compound & symmetry & theory & remark & result \\
\hline
Bi$_2$Sn$_4$Se$_7$ & C2/m, #12 & r2SCAN + SOC & The undoped crystal's own electrons and holes change the coefficient by 10 μV/K or more up to 10²⁰ per cm³ at 300 K, up to 10²⁰ at 600 K and up to 10²¹ at 900 K, and the second set's often at heavier doping and lower temperature too. Those values, of which some even have their sign reversed, hang on the overlap, and on giving electrons and holes the same relaxation time. r2SCAN can close a real gap. HSE06 gives these bands no gap & ratio of electrical conductivity to relaxation time at room temperature without doping 11 ×10¹⁸ per Ω m s; ratio of electrical conductivity to relaxation time at 600 K without doping 20 ×10¹⁸ per Ω m s; ratio of electrical conductivity to relaxation time at 900 K without doping 27 ×10¹⁸ per Ω m s \\
In3AsP2 & Cc & r2SCAN + SOC & The undoped crystal's own electrons and holes change the coefficient by 10 μV/K or more up to 10¹⁸ per cm³ at 900 K, and the second set's often at heavier doping and lower temperature too. Those values hang on the gap, and on giving electrons and holes the same relaxation time. r2SCAN usually makes a gap too narrow. HSE06 gives these bands a gap of 1.02 eV & intrinsic σ/τ along the most conductive axis at 600 K 0.0035 ×10¹⁸ per Ω m s; intrinsic σ/τ along the most conductive axis at 900 K 0.066 ×10¹⁸ per Ω m s; undoped electrical conductivity normalised by relaxation time τ (second principal axis, 600 K) 0.0035 ×10¹⁸ per Ω m s; undoped electrical conductivity normalised by relaxation time τ (second principal axis, 900 K) 0.066 ×10¹⁸ per Ω m s; smallest eigenvalue of the σ/τ tensor at zero doping and 600 K 0.0035 ×10¹⁸ per Ω m s; smallest eigenvalue of the σ/τ tensor at zero doping and 900 K 0.065 ×10¹⁸ per Ω m s \\
Li$_2$PtH$_2$ & Immm, #71 & HSE06 + SOC & - & ratio of electrical conductivity to relaxation time at room temperature without doping 370 ×10¹⁸ per Ω m s; ratio of electrical conductivity to relaxation time at 600 K without doping 370 ×10¹⁸ per Ω m s; ratio of electrical conductivity to relaxation time at 900 K without doping 370 ×10¹⁸ per Ω m s \\
Zn$_2$GeSiAs$_4$ & I-42m, #121 & HSE06 + SOC & - & intrinsic σ/τ along the a axis at room temperature 0.0011 ×10¹⁸ per Ω m s; intrinsic σ/τ along the a axis at 600 K 0.12 ×10¹⁸ per Ω m s; intrinsic σ/τ along the a axis at 900 K 0.78 ×10¹⁸ per Ω m s; intrinsic electrical conductivity in the c direction divided by the relaxation time at room temperature 0.00076 ×10¹⁸ per Ω m s; intrinsic electrical conductivity in the c direction divided by the relaxation time at 600 K 0.083 ×10¹⁸ per Ω m s; intrinsic electrical conductivity in the c direction divided by the relaxation time at 900 K 0.54 ×10¹⁸ per Ω m s \\
GeSe2 & Ibam & r2SCAN + SOC & The undoped crystal's own electrons and holes change the coefficient by 10 μV/K or more up to 10¹⁸ per cm³ at 900 K, and the second set's often at heavier doping and lower temperature too. Those values hang on the gap, and on giving electrons and holes the same relaxation time. r2SCAN usually makes a gap too narrow. HSE06 gives these bands a gap of 1.71 eV & intrinsic σ/τ along the a axis at 600 K 7.8e-05 ×10¹⁸ per Ω m s; intrinsic σ/τ along the a axis at 900 K 0.0064 ×10¹⁸ per Ω m s; intrinsic electrical conductivity in the b direction divided by the relaxation time at 600 K 9.2e-05 ×10¹⁸ per Ω m s; intrinsic electrical conductivity in the b direction divided by the relaxation time at 900 K 0.0072 ×10¹⁸ per Ω m s; intrinsic electrical conductivity in the c direction divided by the relaxation time at 600 K 7.7e-05 ×10¹⁸ per Ω m s; intrinsic electrical conductivity in the c direction divided by the relaxation time at 900 K 0.0064 ×10¹⁸ per Ω m s \\
HfTi2N4 & Cmcm & HSE06 + SOC & - & intrinsic σ/τ along the a axis at room temperature 7.1 ×10¹⁸ per Ω m s; intrinsic σ/τ along the a axis at 600 K 9.5 ×10¹⁸ per Ω m s; intrinsic σ/τ along the a axis at 900 K 13 ×10¹⁸ per Ω m s; intrinsic electrical conductivity in the b direction divided by the relaxation time at room temperature 3.7 ×10¹⁸ per Ω m s; intrinsic electrical conductivity in the b direction divided by the relaxation time at 600 K 5.2 ×10¹⁸ per Ω m s; intrinsic electrical conductivity in the b direction divided by the relaxation time at 900 K 7.1 ×10¹⁸ per Ω m s \\
TiRuGe & Ima2, #46 & r2SCAN + SOC & The undoped crystal's own electrons and holes change the coefficient by 10 μV/K or more up to 10²¹ per cm³ at 300 K, up to 10²¹ at 600 K and up to 10²¹ at 900 K, and the second set's often at heavier doping and lower temperature too. Those values, of which some even have their sign reversed, hang on the overlap, and on giving electrons and holes the same relaxation time. HSE06 gives these bands no gap & intrinsic σ/τ along the a axis at room temperature 110 ×10¹⁸ per Ω m s; intrinsic σ/τ along the a axis at 600 K 110 ×10¹⁸ per Ω m s; intrinsic σ/τ along the a axis at 900 K 120 ×10¹⁸ per Ω m s; intrinsic electrical conductivity in the b direction divided by the relaxation time at room temperature 32 ×10¹⁸ per Ω m s; intrinsic electrical conductivity in the b direction divided by the relaxation time at 600 K 33 ×10¹⁸ per Ω m s; intrinsic electrical conductivity in the b direction divided by the relaxation time at 900 K 33 ×10¹⁸ per Ω m s \\
IrSbP & P2$_1$/c, #14 & r2SCAN + SOC & The undoped crystal's own electrons and holes change the coefficient by 10 μV/K or more up to 10¹⁸ per cm³ at 900 K, and the second set's often at heavier doping and lower temperature too. Those values hang on the gap, and on giving electrons and holes the same relaxation time. r2SCAN usually makes a gap too narrow. HSE06 gives these bands a gap of 1.39 eV & ratio of electrical conductivity to relaxation time at 600 K without doping 0.00055 ×10¹⁸ per Ω m s; ratio of electrical conductivity to relaxation time at 900 K without doping 0.030 ×10¹⁸ per Ω m s \\